First-principles data

r2SCAN run on FeCoB (P4/mbm) finished: volume of the conventional unit cell (12 atoms) = 106.3 Å³
r2SCAN+U run on Mg₄Ni₂GeO₈ (I4/mmm) finished: volume of the conventional unit cell = 292.8 Å³, number of formula units Z = 2, volume per atom = 9.760 Å³